When orthorhombic Au3Sn (space group Imm2, No. 44) is calculated with PET-MAD-S 1.6 (machine-learned potential), the conventional cell volume (Z = 2) is 155.1 Å³.

When trigonal Re3Se5Te3W (space group P3m1, No. 156) is calculated with rVV10, the cell volume is 279.8 Å³ and the number of formula units Z is 1.

We ran r2SCAN+rVV10 on triclinic C8H15ClN4O3 (space group P-1, No. 2) and found that its unit cell volume is 550.6 Å³, its number of formula units Z is 2 and its volume per atom is 8.880 Å³.

We ran SevenNet-0 (machine-learned potential) on monoclinic AlAsGaSb (space group Pm, No. 6) and found that its unit cell volume is 213.8 Å³ and its number of formula units Z is 2.

When Sc2Te3 (space group Immm) is calculated with r2SCAN+rVV10, the unit cell volume (Z = 2) is 300.1 Å³ and the volume per atom is 30.01 Å³.

When tetragonal CdLi2Se4Si (space group I-4, No. 82) is calculated with PET-OMat-S (machine-learned potential), the volume of the unit cell is 398.8 Å³ and the number of atoms in the cell is 16.

When orthorhombic CoCuFe2 (space group Cmmm, No. 65) is calculated with PBEsol, the volume of the unit cell (8 atoms) is 88.07 Å³ and the volume per atom is 11.01 Å³.

When tetragonal Cr2CuO8Pa (space group I-4m2, No. 119) is calculated with r2SCAN+U, the unit cell volume is 305.5 Å³ and the number of formula units Z is 2.

When MoPt2Si3 (space group Pmc21) is calculated with PET-OMAD-S (machine-learned potential), the cell volume (Z = 2) is 174.3 Å³.

When rhombohedral F3Ni (space group R-3, No. 148) is calculated with MACE-MPA-0+D3(BJ) (machine-learned potential), the conventional cell volume (hexagonal axes, Z = 6) is 282.9 Å³.

When trigonal MoN2Nb (space group P-3m1, No. 164) is calculated with PBEsol, the conventional cell volume is 40.65 Å³, the number of formula units Z is 1 and the volume per atom is 10.16 Å³.

When monoclinic Bi2Ge3Te6 (space group C2/m, No. 12) is calculated with r2SCAN+D4, the unit-cell volume is 1400 Å³ and the number of formula units Z is 4.

We ran r²SCAN on L12 Al3Y (space group Pm-3m, No. 221) and found that its volume of the conventional unit cell is 76.49 Å³ and its number of formula units Z is 1.

We ran r²SCAN on B1 HLi and found that its volume of the unit cell (Z = 4) is 64.24 Å³.

When monoclinic Al3InP4 (space group Cm, No. 8) is calculated with PET-OMAD-S (machine-learned potential), the unit cell volume is 345.7 Å³, the number of formula units Z is 2 and the volume per atom is 21.60 Å³.

We ran r²SCAN on monoclinic KNaNb2S6 (space group Cm, No. 8) and found that its volume of the unit cell is 464.6 Å³ and its number of formula units Z is 2.

We ran HSE06 on LiZn2AlO4 (space group I-42m) and found that its volume of the unit cell (16 atoms) is 175.8 Å³.

When tetragonal Ag4YZn2 (space group I4/mmm, No. 139) is calculated with r²SCAN, the unit cell volume (14 atoms) is 253.0 Å³.

We ran MACE-MPA-0 (machine-learned potential) on orthorhombic FeMnNi2 (space group Imm2, No. 44) and found that its cell volume (8 atoms) is 93.12 Å³ and its volume per atom is 11.64 Å³.

We ran PBEsol on cubic Fe6GaGe (space group Fm-3m, No. 225) and found that its unit-cell volume is 376.1 Å³, its number of atoms in the cell is 32 and its volume per atom is 11.75 Å³.

We ran r²SCAN on orthorhombic B4MoNi2Ta3 (space group Pmm2, No. 25) and found that its cell volume is 107.9 Å³ and its number of formula units Z is 1.

We ran r²SCAN on tetragonal CuTaZn2 (space group P4mm, No. 99) and found that its conventional cell volume is 56.84 Å³, its number of formula units Z is 1 and its volume per atom is 14.21 Å³.

When monoclinic Br4InKTl2 (space group P2/m, No. 10) is calculated with r2SCAN+rVV10, the cell volume (Z = 1) is 284.3 Å³.

When orthorhombic Cd2S2Se3Zn3 (space group Cmc2_1, No. 36) is calculated with r²SCAN, the unit cell volume is 948.8 Å³ and the number of formula units Z is 4.